Simulation summary

YCuSnS3 (space group Ama2) was studied in r2SCAN, where its elastic constant C44 equals 28.2 GPa, its elastic constant C55 equals 28.4 GPa and its elastic constant C66 equals 9.8 GPa. Within r2SCAN, NiRh2Se4 (space group C2/m) is found to have an elastic constant C11 of 103 GPa, an elastic constant C12 of 43.0 GPa, an elastic constant C13 of 48.8 GPa, an elastic constant C22 of 170 GPa, an elastic constant C23 of 82.1 GPa and an elastic constant C33 of 130 GPa. TmAlB4 (space group Pbam) was studied in r2SCAN, where its elastic constant C11 equals 526 GPa, its elastic constant C12 equals 67.8 GPa, its elastic constant C13 equals 43.5 GPa, its elastic constant C22 equals 526 GPa, its elastic constant C23 equals 49.0 GPa and its elastic constant C33 equals 355 GPa. Within r²SCAN+rVV10, Sn3TeSeS (space group P21/m) is found to have an elastic constant C11 of 30.3 GPa, an elastic constant C12 of 23.4 GPa, an elastic constant C13 of 22.5 GPa, an elastic constant C22 of 67.3 GPa, an elastic constant C23 of 19.9 GPa and an elastic constant C33 of 45.1 GPa.